Calculated properties

- Gd3BiO4Br4 [Amm2, orthorhombic]: r2SCAN+rVV10 shortest Gd–O distance 2.25 angstrom, shortest Bi–O distance 2.26 angstrom, shortest Gd–Br distance 3.10 angstrom
- YMo3(BO3)4 [R32, rhombohedral], double counting: following, bands: r2scan, kelvin: 600: r2SCAN+DMFT at 600 K magnetic-ion PDOS normalized to the total DOS at the poorer DMFT gap edge (0 when the gap is absent or determined by a wide band) 85 %
- Ti2PtNiAl2 [P-6m2, hexagonal]: EAM (force field) average volume per atom 15.8 A^3/atom
- TiNbGe [P-62m, hexagonal]: DFT (r2SCAN) absorption cross section per unit volume of a small sphere in water from 400 to 700 nm 14 μm²/μm³, absorption cross section per unit volume of a small sphere in water from 700 to 1350 nm 3.4 μm²/μm³
- Na2PdF3Cl [Amm2]: DFT (PBEsol) (remark: doubtful) hole effective mass (harmonic mean over directions) 1.127 m_0
- Ta2VPt3 [Pmma, orthorhombic]: DFT (r2SCAN) density of states at the Fermi energy including spin-orbit interaction 0.50 per eV per atom, SOC-corrected cohesive energy 6.54 eV/atom
- P42/nmc ZrO2(001) on monolayer MoTe2: r2SCAN+rVV10 (remark: this method missed its lab check) out-of-plane high-frequency dielectric constant of the film 4.68
- lutetium tantalate (LuTaO4) [P2_1/c, monoclinic]: DFT (r2SCAN) (remark: elastically unstable) elastic constant C46 2.2 GPa
- YCoFeO5 [P2_1/c, monoclinic]: hybrid DFT (HSE06) maximum absolute site-projected moment within Fe spheres 3.85 Bohr magnetons, maximum absolute site-projected moment within Co spheres 0.97 Bohr magnetons
- CaHgAl2Br8 [R-3]: hybrid DFT (HSE06) computed minimum direct band gap 3.86 eV, computed energy gap including spin-orbit interaction 3.76 eV, computed smallest direct gap including spin–orbit coupling (SOC) 3.87 eV
- NbWSeS3 [Pm, monoclinic]: r2SCAN+rVV10 luminous transmittance of a 10 nm thick film 52 %, width of the hyperbolic frequency range 0.24 eV, average imaginary part of the interband relative permittivity (800–2500 nm) 6.3
- Sr2SnSbSe5 [Cmc21]: r2SCAN+rVV10 N(E_F) 0.17 per eV per atom
- HgCdS2 [P3m1, trigonal]: r2SCAN+rVV10 compression modulus 62 GPa
- cesium trifluoromethoxide (CsCOF3) [P2_1/c, monoclinic]: DFT (r2SCAN) elastic constant C11 20.7 GPa, elastic constant C12 11.0 GPa, elastic constant C13 17.0 GPa, elastic constant C22 22.2 GPa, elastic constant C23 8.2 GPa, elastic constant C33 24.2 GPa
- KHCl2 [I4/mcm]: DFT-LDA (remark: doubtful: it includes the strain energy of another functional's geometry) formation energy per atom -1.47 eV/atom
- Tl2SnF4 [P2_1/m, monoclinic]: DFT (r2SCAN) electron occupation of the 5p subshell per tin atom 1.0, occupied Sn 5p band center relative to the valence band maximum -3.60 eV, electron occupation of the 2p subshell per fluorine atom 5.6, occupied F 2p band center relative to the valence band maximum -3.98 eV
- Rb2Bi2(SeO3)3F2 [Cm]: DFT (r2SCAN) elastic constant C44 29.8 GPa, elastic constant C55 17.7 GPa, elastic constant C66 8.8 GPa, elastic constant C15 -2.7 GPa, elastic constant C25 1.1 GPa, elastic constant C35 10.4 GPa
- SrCa8As6 [R-3, rhombohedral]: DFT (r2SCAN) non-SOC r2SCAN band gap 1.74 eV
- K4Ta3NbO12 [Im-3m, cubic]: DFT (PBEsol) formation energy per atom -2.70 eV/atom
- Sn (100) [I4_1/amd]/Bi2O2Se (101) [I4/mmm] junction: r2SCAN+rVV10 closest atomic contact across the interface 2.15 angstrom
- HZO (HfZrO4) [Pc, monoclinic], defect pair of a lanthanum substitutional on hafnium and a lanthanum substitutional on zirconium, long-range-ordered alloy: DFT (r2SCAN) (remark: the host may rearrange around La_Hf–La_Zr(+1)) (+/0) defect level above the top of the valence band 0.02 eV
- Cu3SF2 [Imm2, orthorhombic]: DFT (r2SCAN) bare conduction-electron plasma energy E_p 2.92 eV, smallest eigenvalue of the unscreened plasma frequency tensor 0.80 eV, lowest bulk plasmon energy 2.21 eV, threshold photon energy ħω_ib for interband absorption 0.67 eV, transparency window width above the plasmon energy 0.00 eV, total solar absorptance of an opaque surface 65 %
- bilayer with GeI2 on top of PdS2: r2SCAN+rVV10 interlayer binding energy 12.35 meV/Å², interlayer distance d 3.448 angstrom, interface dipole -0.067 eV
- HfSnTe4 [I-4, tetragonal]: LMBJ effective mass of electrons 0.56 m_0